Calculated properties

## Sc<sub>2</sub>RuPd in P4/mmm
SevenNet-0 (machine-learned potential) results
unit cell volume: 69.34 Å³
number of formula units Z: 1
volume per atom: 17.34 Å³

## BaSrTi2O6 in Fm-3m
DFT-PBEsol results
remark: doubtful: the cells may differ in a second way, such as a distortion that only some of them made, so their differences needn't come from the stated change
cell volume: 486.2 Å³
number of atoms in the cell: 40

## antifluorite dirubidium oxide
DFT (LDA) results
conventional cell volume: 284.4 Å³
number of formula units Z: 4

## lithium aluminum disulfide in Pna2<sub>1</sub>
DFT-r2SCAN results
volume of the conventional unit cell (Z = 4): 317.4 Å³
volume per atom: 19.84 Å³

## KLi<sub>2</sub>P in R-3m
DFT-HSE06 results
unit cell volume (hexagonal axes, 12 atoms): 263.4 Å³
volume per atom: 21.95 Å³

## Ge<sub>7</sub>C in Pm
GFN1-xTB (tight binding) results
unit cell volume: 170.1 Å³
number of formula units Z: 1

## WPdSi in Pnma
DFT-PBEsol results
unit cell volume: 169.1 Å³
number of formula units Z: 4
volume per atom: 14.09 Å³

## NaInO2 in R-3m
DFT-r2SCAN results
volume of the unit cell (hexagonal axes, Z = 3): 149.0 Å³
volume per atom: 12.42 Å³

## Na<sub>2</sub>Sb<sub>2</sub>Ni<sub>2</sub>O<sub>7</sub> in C2/m
PBE+U results
volume of the unit cell: 464.4 Å³
number of formula units Z: 2

## WTiO<sub>4</sub> in Pmn2<sub>1</sub>
DFT-r2SCAN results
unit cell volume (12 atoms): 130.3 Å³
volume per atom: 10.86 Å³

## Cu<sub>3</sub>Sc<sub>4</sub>Te<sub>8</sub> in Imm2
r²SCAN+rVV10 results
unit cell volume: 810.0 Å³
number of atoms in the cell: 30

## Rb<sub>2</sub>Tl<sub>4</sub>O<sub>7</sub> in P-31m
DFT-r2SCAN results
unit cell volume: 224.0 Å³
number of atoms in the cell: 13
volume per atom: 17.23 Å³

## HfTaPd<sub>6</sub> in P6<sub>3</sub>/mmc
DFT-r2SCAN results
unit cell volume: 247.8 Å³
number of atoms in the cell: 16

## Na<sub>2</sub>YAsO<sub>4</sub> in P2/m
MACE-MPA-0 (machine-learned potential) results
conventional cell volume: 108.0 Å³
number of formula units Z: 1
volume per atom: 13.50 Å³

## NiCu2 in Fm-3m
RPBE results
conventional cell volume (Z = 4): 172.0 Å³

## cobalt monosilicide in P2<sub>1</sub>/c
optB88-vdW results
volume of the unit cell: 89.10 Å³
number of formula units Z: 4
volume per atom: 11.14 Å³

## Y<sub>4</sub>N<sub>2</sub>S<sub>3</sub> in P-3m1
r²SCAN+rVV10 results
volume of the unit cell: 179.2 Å³
number of atoms in the cell: 9
volume per atom: 19.91 Å³

## MoAl5BC3 in P3m1
DFT-r2SCAN results
unit cell volume: 117.7 Å³
number of formula units Z: 1
volume per atom: 11.77 Å³

## ilmenite NiTiO3 in R-3
DFT-PBE results
unit cell volume (hexagonal axes): 306.9 Å³
number of formula units Z: 6

## In<sub>2</sub>B<sub>3</sub>N<sub>5</sub> in I-4m2
DFT-PBEsol results
volume of the unit cell (20 atoms): 179.8 Å³
volume per atom: 8.992 Å³

## CGe<sub>5</sub> in P3m1
DFT-r2SCAN results
unit cell volume (6 atoms): 115.2 Å³

## scandium polonide in P6<sub>3</sub>/mmc
DFT-PBEsol results
remark: doubtful: it relaxed to a cell whose proportions differ from the given one's by over 8%
volume of the unit cell: 107.6 Å³
number of atoms in the cell: 4
volume per atom: 26.89 Å³

## ScZr<sub>4</sub>TiSn<sub>4</sub> in P4/m
DFT-r2SCAN results
cell volume: 224.8 Å³
number of formula units Z: 1

## MgFeO<sub>3</sub> in R-3
r²SCAN+U results
unit cell volume (hexagonal axes, Z = 6): 299.4 Å³